Calculations on IrCo3 (space group Cmc21) with PET-OMat-S (machine-learned potential) yield a cell volume V (Z = 4) of 190.7 Å³. With HSE, we obtain for layered LiCrO2 a cell volume V (hexagonal axes, 12 atoms) of 104.2 Å³. With TPSS, we obtain for NiAs-type CoS a cell volume V (4 atoms) of 49.54 Å³. With GGA-PBEsol, we obtain for Pb5S2SeTe2 (space group I4mm) a cell volume V of 596.3 Å³ and a number of formula units Z of 2.